strained cells' levels (r²SCAN, without spin-orbit coupling) run on monoclinic AsSe2 [P21] finished: deformation potential constant for holes = 1.3 eV
strained cells' levels (r²SCAN, without spin-orbit coupling) run on monoclinic AuSbTe [C2/c], temperature: 600, bands: hse06, carriers: holes, doping: 19 finished: deformation potential constant for holes = 2.7 eV
strained cells' levels (r²SCAN, without spin-orbit coupling) run on orthorhombic La2S3 [Pnma] finished: deformation potential constant for holes = 1.4 eV
strained cells' levels (r²SCAN, without spin-orbit coupling) run on tetragonal KSn [I41/acd] finished: deformation potential constant for holes = 0.6 eV